{"compound": "monoclinic intermetallic Au₁₂Zn₅Al₂", "space_group": "C2/m", "method": "DFT-r2SCAN", "E_hull [meV atom⁻¹]": 20, "atomisation energy per atom [eV per atom]": 3.14, "electronic DOS g(EF) [per eV per atom]": 0.25, "γ_band [mJ/(mol K²)]": 11.2, "density [g/cm3]": 14.23, "formation energy with SOC [eV per atom]": -0.228}